{"compound": "TaTlSr₂O₆", "space_group": "Fm3̄m, cubic", "method": "r2SCAN-L", "me* [m_0]": 0.37}
{"compound": "GaBr₂I", "space_group": "C2/m, monoclinic", "system": "at 2 GPa", "method": "r2SCAN+D3(BJ)", "me* [m_0]": 0.55}
{"compound": "Er₂HoLi₃Se₆", "space_group": "C2/m, monoclinic", "method": "DFT (r2SCAN)", "me* [m_0]": 0.44}
{"compound": "C₆H₁₀INPbS₂", "space_group": "P1̄, triclinic", "method": "rVV10", "remark": "doubtful", "me* [m_0]": 2.34}